Calculated properties

* zinc-blende AlP (F-43m): r2SCAN magnetic moment 0.00 μB/formula unit
* NaLi5Nb2Si8O24 (P1, no. 1): r2SCAN magnetic moment 0.00 μB/formula unit
* Ni2Be3Si (P-3m1, no. 164): PBE magnetic moment 0.00 μB/formula unit
* Bi7Ru16TaO48 (P-31m, no. 162): r2SCAN magnetic moment 0.00 μB/formula unit
* TiTcS2Br2 (P-1, no. 2): r2SCAN+rVV10 magnetic moment 0.00 μB/formula unit
* Cu8Hg4PdGe3Te8S8 (Imm2, no. 44): r2SCAN magnetic moment 0.00 μB/formula unit
* HfTi5Bi2 (P4/mmm, no. 123): r2SCAN magnetic moment 0.00 μB/formula unit
* Cu3ScS3 (P-31m, no. 162): HSE06 magnetic moment 0.00 μB/formula unit
* Ni2GeCl6 (Pnnm): r2SCAN+U+rVV10 magnetic moment 0.00 μB/formula unit
* L21 Pd2MnAl: r2SCAN (remark: the magnetic order is undecided) magnetic moment 4.37 μB/formula unit
* Ba8Co6Nb2O23 (P-3m1, no. 164): r2SCAN+U (remark: the magnetic order is undecided) magnetic moment 10.00 μB/formula unit
* Ni9IrZn2 (P4/mmm, no. 123): r2SCAN magnetic moment 5.55 μB/formula unit
* NbV5In2 (P-4m2, no. 115): r2SCAN (remark: the magnetic order is undecided) magnetic moment 0.8 μB/formula unit
* CrFe3B2 (Fmm2): revTPSS magnetic moment 0.00 μB/formula unit
* Ti11Ag6 (I4/mmm, no. 139): r2SCAN magnetic moment 0.00 μB/formula unit
* KLiO (P4/nmm): r2SCAN+U magnetic moment 0.00 μB/formula unit